## hexagonal NiAg₃ (P6̄m2)
PBEsol results
V/N: 15.1 Å^3/atom

## B2 RhAl (Pm-3m)
PBEsol results
remark: without LO-TO splitting
maximum zone-center phonon frequency (no LO-TO splitting): 285 cm-1